DFT results

formula & space group & functional & remark & result \\
\hline
tetragonal Tl₂MgZrSe₄ & I-42m & r²SCAN+rVV10 & - & unit-cell volume (Z = 2) 444.3 Å³ \\
orthorhombic Ag₈SiS₆ & - & PBEsol & it relaxed far from the starting structure & unit-cell volume 1132 Å³; number of atoms in the cell 60 \\
TiW2 & Fd-3m & EAM (force field) & - & unit-cell volume (24 atoms) 437.7 Å³ \\
Sc2InAlN4 & Cmmm & SevenNet-l3i5 (machine-learned potential) & - & unit-cell volume 178.4 Å³; number of formula units Z 2; volume per atom 11.15 Å³ \\
BClBrI & P21/m & rVV10 & - & unit-cell volume 249.6 Å³; number of formula units Z 2; volume per atom 31.20 Å³ \\
monoclinic YSc₅N₆ & P2/m & PET-MAD-S 1.6 (machine-learned potential) & - & unit-cell volume 142.0 Å³; number of formula units Z 1 \\
cubic Fe₂CoSn & F-43m & AM05 & - & unit-cell volume (16 atoms) 203.4 Å³ \\
cubic AlTi₄Te₈ & F-43m & r²SCAN+rVV10 & - & unit-cell volume (52 atoms) 1428 Å³; volume per atom 27.46 Å³ \\
rhombohedral CdZn₃Te₄ & R3m & HSE06 & - & unit-cell volume (hexagonal axes) 733.1 Å³; number of atoms in the cell 24 \\
orthorhombic LaCoC₂ & Amm2 & optB88-vdW & - & unit-cell volume (Z = 2) 109.9 Å³ \\
triclinic MgMn₈Si₁₀O₃₀ & P1 & r²SCAN+U & - & unit-cell volume 566.4 Å³; number of atoms in the cell 49 \\
tetragonal NbSiAs & P4/nmm & PBEsol & - & unit-cell volume (Z = 2) 95.10 Å³ \\
TaFeP & Pnma & PBE & - & unit-cell volume 152.3 Å³; number of atoms in the cell 12; volume per atom 12.69 Å³ \\
monoclinic RhAs₂ & P2₁/c & r2SCAN & - & unit-cell volume 209.6 Å³; number of formula units Z 4; volume per atom 17.47 Å³ \\
inverse Heusler Mn2CoAl & F-43m & PBE & doubtful & unit-cell volume 188.4 Å³; number of atoms in the cell 16 \\
monoclinic CuF₂ & - & PBEsol & - & unit-cell volume 67.32 Å³; number of atoms in the cell 6 \\
HgCdSSe & Pmm2 & PET-OMat-S (machine-learned potential) & - & unit-cell volume 113.7 Å³; number of formula units Z 1 \\
Ni3BH2 & Cmcm & r2SCAN & - & unit-cell volume (24 atoms) 165.8 Å³ \\
monoclinic FrCuCl₄ & C2/c & r²SCAN+rVV10 & - & unit-cell volume 695.0 Å³; number of atoms in the cell 24 \\
Ti2TaNbRu2Al10 & I4/mmm & r2SCAN & - & unit-cell volume (32 atoms) 488.9 Å³ \\
Cs2AuInBr6 & Fm-3m & PBE & - & unit-cell volume (Z = 4) 1401 Å³ \\
Sn4HfS4Se6 & P3m1 & optB88-vdW & - & unit-cell volume 384.3 Å³; number of atoms in the cell 15 \\
rhombohedral ScInAl₂O₆ & R3 & SevenNet-0 (machine-learned potential) & - & unit-cell volume (hexagonal axes) 309.5 Å³; number of formula units Z 3 \\
WZrTi2Si8 & Amm2 & r2SCAN & - & unit-cell volume (24 atoms) 353.4 Å³ \\